Computed values

Formula	Symmetry	Theory	Result
Nb4Ru2Mo3	P-3m1	PET-OMat-S (machine-learned potential)	volume of the conventional unit cell 147.9 Å³; number of formula units Z 1; volume per atom 16.43 Å³
MoW4	C2/m	PET-MAD-S 1.6 (machine-learned potential)	volume of the conventional unit cell 158.9 Å³; number of formula units Z 2; volume per atom 15.89 Å³
BaUZrS6	P-31c	r2SCAN+rVV10	volume of the unit cell (18 atoms) 505.1 Å³
MnB2	P6/mmm	PBEsol	unit-cell volume (3 atoms) 22.26 Å³
YHfTaO6	P42nm	r2SCAN	unit-cell volume 232.9 Å³; number of formula units Z 2
CaGe2O5	P-1	PET-OMat-S+D3(BJ) (machine-learned potential)	cell volume 184.9 Å³; number of formula units Z 2; volume per atom 11.56 Å³
FeNi2Pd	P4/mmm	r2SCAN	unit cell volume 48.40 Å³; number of atoms in the cell 4
C4HfNNbTaTi2	Cm	r2SCAN	unit cell volume (Z = 2) 218.4 Å³; volume per atom 10.92 Å³
calcium ferrite-type CaAl2O4	Pnma	r2SCAN	volume of the conventional unit cell 262.6 Å³; number of formula units Z 4
Cu2La3Ni7	C2/m	r2SCAN+rVV10	cell volume V 362.3 Å³; number of atoms in the cell 24
Au2PdSm	P4/mmm	r2SCAN	cell volume 79.08 Å³; number of atoms in the cell 4
cubic titanium disulfide	-	GFN1-xTB (tight binding)	unit cell volume 901.9 Å³; number of atoms in the cell 48
Mn2Cu3Ga	P63/mmc	PBE	conventional cell volume (Z = 2) 160.9 Å³
Ag2AlTe3	Cc	r2SCAN	cell volume V 740.9 Å³; number of formula units Z 4
Hf3O8Sn	P3m1	PBEsol	unit cell volume (12 atoms) 354.4 Å³
MgS3Te2Zn4	R3m	PET-OMAD-S (machine-learned potential)	conventional cell volume (hexagonal axes) 698.9 Å³; number of formula units Z 3; volume per atom 23.30 Å³
Ga2SrYZn2	P-3m1	PBEsol	unit-cell volume 130.0 Å³; number of formula units Z 1
Cd3S3SnTe	Amm2	r2SCAN	volume of the unit cell 379.9 Å³; number of atoms in the cell 16
C2Cu3Pr	P6/mmm	PBE	cell volume V 72.35 Å³; number of atoms in the cell 6; volume per atom 12.06 Å³
CdK2Sb2Sr	Pmc21	r2SCAN+rVV10	cell volume 397.4 Å³; number of atoms in the cell 12; volume per atom 33.12 Å³
ILa2N	P63/mmc	r2SCAN+rVV10	unit cell volume (Z = 2) 200.7 Å³; volume per atom 25.09 Å³
Hf2MoPt	Fm-3m	r2SCAN+D3(BJ)	unit cell volume (16 atoms) 280.9 Å³
PbSSc2	R3m	r2SCAN	conventional cell volume (hexagonal axes, Z = 3) 256.1 Å³
CsI6PtRb	F-43m	PBEsol	unit cell volume 1410 Å³; number of formula units Z 4
O6SnSr2Ti	I4/m	optB88-vdW	unit-cell volume (20 atoms) 260.2 Å³; volume per atom 13.01 Å³
Cl8NaNpTl2	P2/m	r2SCAN+rVV10	volume of the unit cell 367.7 Å³; number of formula units Z 1
IrRu3	Pmm2	PBE	volume of the unit cell (4 atoms) 55.79 Å³
Ge5NiTaTi	P4/mmm	PBEsol	unit-cell volume (Z = 1) 122.5 Å³
O13Sn4Ta2Zr2	P1	r2SCAN	unit cell volume (Z = 1) 311.0 Å³; volume per atom 14.81 Å³
Mg3Rh4Ga	R-3m	r2SCAN	cell volume (hexagonal axes, Z = 3) 343.4 Å³
Ba8S15Sn4	Pca21	revPBE	volume of the unit cell 6754 Å³; number of formula units Z 8
CaFeNiSi2	I-4m2	PET-OMat-S (machine-learned potential)	unit cell volume 151.9 Å³; number of formula units Z 2